{"compound": "ordered Ta0.5Nb0.5Mn2", "space_group": "P-3m1", "method": "r²SCAN", "mean Bader basin volume (Ta) [Å³]": 16.7, "mean Bader basin volume (Nb) [Å³]": 16.1, "mean Bader basin volume (Mn) [Å³]": 13.5}
{"compound": "CaTa2Ru3", "space_group": "P4/mmm", "method": "r²SCAN", "mean Bader basin volume (Ca) [Å³]": 12.9, "mean Bader basin volume (Ta) [Å³]": 13.2, "mean Bader basin volume (Ru) [Å³]": 21.2}
{"compound": "BaPd2O4", "space_group": "I41/a", "method": "r²SCAN", "mean Bader basin volume (Ba) [Å³]": 22.7, "mean Bader basin volume (Pd) [Å³]": 14.8, "mean Bader basin volume (O) [Å³]": 12.4}
{"compound": "Sc5Ga2As2", "space_group": "Cmce", "method": "r²SCAN", "mean Bader basin volume (Sc) [Å³]": 12.1, "mean Bader basin volume (Ga) [Å³]": 28.0, "mean Bader basin volume (As) [Å³]": 31.7}
{"compound": "Bi2NdRb3S6", "space_group": "C2/m", "method": "r²SCAN+rVV10", "mean Bader basin volume (Rb) [Å³]": 27.6, "mean Bader basin volume (Nd) [Å³]": 19.4, "mean Bader basin volume (Bi) [Å³]": 22.3, "mean Bader basin volume (S) [Å³]": 32.7}
{"compound": "V2O3F3", "space_group": "P1", "method": "r²SCAN+U", "mean Bader basin volume (V) [Å³]": 6.8, "mean Bader basin volume (O) [Å³]": 14.8, "mean Bader basin volume (F) [Å³]": 13.5}
{"compound": "Y4Al3", "space_group": "P6/mmm", "method": "r²SCAN", "mean Bader basin volume (Y) [Å³]": 22.4, "mean Bader basin volume (Al) [Å³]": 27.2}
{"compound": "Li4GeIrO6", "space_group": "C2", "method": "r²SCAN", "mean Bader basin volume (Li) [Å³]": 2.9, "mean Bader basin volume (Ge) [Å³]": 6.1, "mean Bader basin volume (Ir) [Å³]": 12.2, "mean Bader basin volume (O) [Å³]": 12.7}
{"compound": "CH6N8O5", "space_group": "P21/m", "method": "r²SCAN+rVV10", "mean Bader basin volume (C) [Å³]": 4.4, "mean Bader basin volume (H) [Å³]": 2.3, "mean Bader basin volume (O) [Å³]": 15.9, "mean Bader basin volume (N) [Å³]": 11.5}
{"compound": "CrRh2Si", "space_group": "I4/mmm", "method": "r²SCAN", "mean Bader basin volume (Rh) [Å³]": 15.6, "mean Bader basin volume (Cr) [Å³]": 9.3, "mean Bader basin volume (Si) [Å³]": 11.8}
{"compound": "α-aluminium fluoride", "space_group": "R-3c", "method": "r²SCAN", "mean Bader basin volume (Al) [Å³]": 3.0, "mean Bader basin volume (F) [Å³]": 13.3}
{"compound": "Ti2Hf3Sc", "space_group": "P-62m", "method": "r²SCAN", "mean Bader basin volume (Sc) [Å³]": 13.1, "mean Bader basin volume (Hf) [Å³]": 25.5, "mean Bader basin volume (Ti) [Å³]": 18.5}